Simulation summary

When RhBiSe2S [Pnma] is calculated with r²SCAN+rVV10, the net magnetization is 0.00 μ_B/atom.
When Sr2PO3F3 [P1] is calculated with DFT-r2SCAN, the net magnetization is 0.00 μ_B/atom.
When ThMnSnN [P21/m] is calculated with r²SCAN+rVV10, the net magnetization is 0.00 μ_B/atom.
When BaSc2OF6 [Amm2] is calculated with DFT-r2SCAN, the net magnetization is 0.00 μ_B/atom.
When elpasolite K2NaScF6 [Fm-3m] is calculated with DFT-r2SCAN, the net magnetization is 0.00 μ_B/atom.
We ran r²SCAN+rVV10 on PtPoO4 [C2/c] and found that its net magnetization is 0.00 μ_B/atom.
When NiAs-type zirconium monotelluride is calculated with r²SCAN+rVV10, the net magnetization is 0.00 μ_B/atom.
When Li2SrRu2O7 [I4/mmm] is calculated with DFT-r2SCAN, the net magnetization is 0.00 μ_B/atom.